- monoclinic Li₂BeO₂ (space group P2₁/c, No. 14): DFT-r2SCAN formation energy -2.4 eV per atom
- orthorhombic Li₅CuS₃ (space group Amm2, No. 38): DFT-HSE06 formation energy -1.2 eV per atom
- NbOBrCl (space group C2): r²SCAN+rVV10 formation energy -2.0 eV per atom
- hexagonal rubidium hexafluoromanganate(IV): r²SCAN+U formation energy -2.9 eV per atom
- NiRh (space group P-6m2): DFT-r2SCAN formation energy 0.1 eV per atom
- cubic YNi₃Be (space group Pm3̄m, No. 221): DFT-r2SCAN formation energy -0.2 eV per atom
- LiSrPo3 (space group Cmcm): DFT-PBEsol formation energy -0.8 eV per atom
- YRu2 (space group Fd-3m), no spin: DFT-r2SCAN formation energy -0.3 eV per atom